Calculated properties

When antiperovskite Ho3InN is calculated with r2SCAN, the r2SCAN resistivity of a square wire of width 8 nm at 300 K, including any spin-orbit correction is 51.2 μΩ-cm, the Drude momentum relaxation time of electrons at 300 K in r2SCAN, with any spin-orbit coupling correction included is 18.4 fs, the phonon-limited resistivity at 77 K from the Ziman formula (r2SCAN, including any spin-orbit correction) is 3.91 μΩ-cm, the r²SCAN intraband plasma frequency with spin-orbit coupling correction, if any is 3.32 eV, the phonon-limited TCR at 300 K (r2SCAN, including any SOC correction) is 0.378 % per K and the ρ_max/ρ_min over directions (r2SCAN, SOC-corrected where applicable) is 1.00.
When Ru2Al3 [I4/mmm] is calculated with r2SCAN, the r2SCAN resistivity of a square wire of width 8 nm at 300 K, including any spin-orbit correction is 15.6 μΩ-cm, the Drude scattering time τ at 300 K is 30.0 fs, the phonon-limited resistivity at 77 K from the Ziman formula (r2SCAN, including any spin-orbit correction) is 0.91 μΩ-cm, the plasma energy ħω_p (r2SCAN) is 4.41 eV, the phonon-limited TCR at 300 K (r2SCAN, including any SOC correction) is 0.397 % per K and the ρ_max/ρ_min over directions (r2SCAN, SOC-corrected where applicable) is 3.33.